Computed values

compound & space group & theory & result \\
\hline
CsScCl4 & Pbcn & r2SCAN+rVV10 shifted to the HSE06 gap & n$_{∞}$ 1.63; electronic contribution to the dielectric constant 2.65; index of refraction n for 589 nm light 1.65; birefringence in the long-wavelength limit 0.022; 589 nm birefringence 0.025; Abbe number (ν$_{d}$) 35 \\
ZrPdLi$_{4}$O$_{6}$ & C2, #5 & r2SCAN shifted to the HSE06 gap & n$_{∞}$ 2.18; electronic contribution to the dielectric constant 4.76; index of refraction n for 589 nm light 2.28; birefringence in the long-wavelength limit 0.111; 589 nm birefringence 0.133; Abbe number (ν$_{d}$) 16 \\
Sr3Os2O10 & C2/m & r2SCAN shifted to the HSE06 gap & n$_{∞}$ 2.63; electronic contribution to the dielectric constant 6.92; index of refraction n for 589 nm light 4.10; birefringence in the long-wavelength limit 0.738; 589 nm birefringence 3.187; absorption threshold for vertical transitions at α = 1 μm⁻¹ 1.57 eV \\
monoclinic Na3ScNp2Se6 & C2/m, monoclinic & r2SCAN+rVV10 shifted to the HSE06 gap & n$_{∞}$ 2.62; electronic contribution to the dielectric constant 6.84; index of refraction n for 589 nm light 3.03; birefringence in the long-wavelength limit 0.469; 589 nm birefringence 0.865; absorption threshold for vertical transitions at α = 1 μm⁻¹ 1.70 eV \\
In$_{2}$Pb$_{3}$Br$_{8}$ & C2/m, #12 & r2SCAN shifted to the HSE06 gap with spin–orbit coupling & n$_{∞}$ 2.22; electronic contribution to the dielectric constant 4.94; index of refraction n for 589 nm light 2.43; birefringence in the long-wavelength limit 0.086; 589 nm birefringence 0.169; absorption threshold for vertical transitions at α = 1 μm⁻¹ 2.47 eV \\
FrF$_{2}$ & I4/mmm, #139 & r2SCAN shifted to the HSE06 gap & n$_{∞}$ 1.61; electronic contribution to the dielectric constant 2.61; index of refraction n for 589 nm light 1.65; birefringence in the long-wavelength limit 0.396; 589 nm birefringence 0.477; absorption threshold for vertical transitions at α = 1 μm⁻¹ 4.24 eV \\
Zr$_{2}$ON$_{2}$ & P1, #1 & r2SCAN shifted to the HSE06 gap & n$_{∞}$ 2.57; electronic contribution to the dielectric constant 6.59; index of refraction n for 589 nm light 2.70; birefringence in the long-wavelength limit 0.039; 589 nm birefringence 0.048; Abbe number (ν$_{d}$) 16 \\
Ca4SbBr5 & C2/m & r2SCAN+rVV10 shifted to the HSE06 gap & n$_{∞}$ 2.03; electronic contribution to the dielectric constant 4.14; index of refraction n for 589 nm light 2.26; birefringence in the long-wavelength limit 0.066; 589 nm birefringence 0.403; absorption threshold for vertical transitions at α = 1 μm⁻¹ 2.06 eV \\
Cs2TlVOF5 & I4mm & r2SCAN+U shifted to the HSE06 gap & n$_{∞}$ 1.67; electronic contribution to the dielectric constant 2.80; index of refraction n for 589 nm light 1.70; birefringence in the long-wavelength limit 0.126; 589 nm birefringence 0.137; Abbe number (ν$_{d}$) 45 \\
EuBa$_{3}$I$_{8}$ & I4/mmm, #139 & r2SCAN+rVV10 shifted to the HSE06 gap & n$_{∞}$ 1.85; electronic contribution to the dielectric constant 3.43; index of refraction n for 589 nm light 1.89; birefringence in the long-wavelength limit 0.000; 589 nm birefringence 0.000; Abbe number (ν$_{d}$) 33 \\
KFrS & P4/nmm, #129 & r2SCAN+rVV10 shifted to the HSE06 gap & n$_{∞}$ 1.94; electronic contribution to the dielectric constant 3.75; index of refraction n for 589 nm light 2.02; birefringence in the long-wavelength limit 0.050; 589 nm birefringence 0.059; Abbe number (ν$_{d}$) 14 \\
SnFr$_{2}$At$_{2}$Cl$_{2}$ & I4/mmm, #139 & r2SCAN+rVV10 shifted to the HSE06 gap & n$_{∞}$ 2.14; electronic contribution to the dielectric constant 4.57; index of refraction n for 589 nm light 2.57; birefringence in the long-wavelength limit 0.155; 589 nm birefringence 0.174; absorption threshold for vertical transitions at α = 1 μm⁻¹ 2.06 eV \\
K$_{2}$AgC$_{2}$O$_{6}$ & C2/m, #12 & r2SCAN shifted to the HSE06 gap & n$_{∞}$ 2.47; electronic contribution to the dielectric constant 6.10; birefringence in the long-wavelength limit 1.949; 589 nm birefringence 0.244; absorption threshold for vertical transitions at α = 1 μm⁻¹ 1.88 eV; theoretical absorption onset relative to the band gap 0.02 eV \\
MnZn$_{4}$Se$_{5}$ & Cm, #8 & r2SCAN shifted to the HSE06 gap & n$_{∞}$ 2.44; electronic contribution to the dielectric constant 5.97; index of refraction n for 589 nm light 2.61; birefringence in the long-wavelength limit 0.010; 589 nm birefringence 0.012; absorption threshold for vertical transitions at α = 1 μm⁻¹ 2.59 eV \\
TiHf$_{2}$Se$_{6}$ & C2/m, #12 & r2SCAN+rVV10 shifted to the HSE06 gap & n$_{∞}$ 3.41; electronic contribution to the dielectric constant 11.6; index of refraction n for 589 nm light 4.38; birefringence in the long-wavelength limit 0.895; 589 nm birefringence 1.610; absorption threshold for vertical transitions at α = 1 μm⁻¹ 0.74 eV \\
SbBO$_{3}$ & P$\bar{1}$, #2 & r2SCAN+rVV10 shifted to the HSE06 gap & n$_{∞}$ 1.96; electronic contribution to the dielectric constant 3.83; index of refraction n for 589 nm light 2.01; birefringence in the long-wavelength limit 0.153; 589 nm birefringence 0.181; Abbe number (ν$_{d}$) 26 \\